Computed values

a calculation of effective masses (r2SCAN on HSE06's structure, without spin-orbit coupling) predicts that tetragonal bismuth copper oxysulfide (P4/nmm) has an absolute VBM offset between spin channels of 0.00 eV and a r2SCAN mean effective mass m* of the heavier carrier type of 1.02 m_e.
a calculation of effective masses (r2SCAN on HSE06's structure, without spin-orbit coupling) predicts that monoclinic bismuth scandate (C2/c) has an absolute VBM offset between spin channels of 0.00 eV.